{"compound": "As1 Mo1 S1 Tl1", "space_group": "#160", "method": "r2SCAN+rVV10", "magnetic moment per formula unit [μB]": 0.00}
{"compound": "O'3-NaNiO2", "method": "r2SCANh", "magnetic moment per formula unit [μB]": 0.00}
{"compound": "Cs5Ge2TeS6", "space_group": "C2/m", "method": "r2SCAN", "magnetic moment per formula unit [μB]": 0.00}
{"compound": "P4 Pd3 Pr2", "space_group": "#21", "method": "r2SCAN", "remark": "4f moments left out", "magnetic moment per formula unit [μB]": 0.00}
{"compound": "Sc2CoPtC", "space_group": "P4/mmm", "method": "r2SCAN", "magnetic moment per formula unit [μB]": 1.27}
{"compound": "B4 Mn1", "space_group": "#58", "method": "v2-sregTM", "remark": "other calculations of this phase find no net moment", "magnetic moment per formula unit [μB]": 0.62}
{"compound": "Ga5 P4 Sb1", "space_group": "#44", "method": "HSE06", "magnetic moment per formula unit [μB]": 0.00}
{"compound": "Al2 B2 Ru3", "space_group": "#65", "method": "r2SCAN", "magnetic moment per formula unit [μB]": 0.00}